First-principles data

Ni<sub>3</sub>Co<sub>2</sub>Fe<sub>3</sub> (Pm, No. 6) by EAM (force field) -> volume of the conventional unit cell (Z = 1) 89.65 Å³
MgZr4N5 (Immm) by DFT-PBEsol -> unit cell volume 231.1 Å³, number of atoms in the cell 20
FeInO3 (R3m) by r2SCAN+U -> cell volume V (hexagonal axes, Z = 3) 177.4 Å³, volume per atom 11.83 Å³
MgSrS<sub>2</sub>O<sub>8</sub> (P-3m1, No. 164) by DFT (r2SCAN) -> unit-cell volume (12 atoms) 156.6 Å³
CuTiHf (P4/mmm, No. 123) by r2SCAN+rVV10 -> conventional cell volume 100.1 Å³, number of formula units Z 2, volume per atom 16.69 Å³
Sr<sub>4</sub>SbAsBr<sub>2</sub> (P2<sub>1</sub>/m, No. 11) by hybrid DFT (HSE06) -> volume of the conventional unit cell 569.2 Å³, number of atoms in the cell 16
SrIF (P4/nmm, No. 129) by HSEsol -> unit cell volume (Z = 2) 158.2 Å³, volume per atom 26.36 Å³
CsPdF6 (R-3m) by DFT (r2SCAN) -> volume of the unit cell (hexagonal axes) 431.5 Å³, number of atoms in the cell 24
Hg<sub>4</sub>Cd<sub>2</sub>TeS<sub>3</sub>Se<sub>2</sub> (P1, No. 1) by PET-OMAD-S (machine-learned potential) -> cell volume (Z = 1) 331.9 Å³
TlCdF3 (P3m1) by DFT (r2SCAN) -> volume of the unit cell 84.35 Å³, number of formula units Z 1
Sc6CoCu5 (Immm) by r2SCAN+rVV10 -> unit cell volume 397.7 Å³, number of atoms in the cell 24
Mo<sub>3</sub>V<sub>3</sub>Si<sub>2</sub> (R32, No. 155) by DFT-PBEsol -> volume of the unit cell (hexagonal axes) 321.7 Å³, number of atoms in the cell 24, volume per atom 13.41 Å³